First-principles data

1. GeSiO$_{3}$ (space group Pm$\bar{3}$m), on the lattice of GeTiO3: r2SCAN median optical excitation energy 5.661 eV
2. K$_{2}$TcBr$_{5}$Cl (space group I4mm): HSE06 theoretical smallest valence-to-conduction band separation at the same k-point 2.61 eV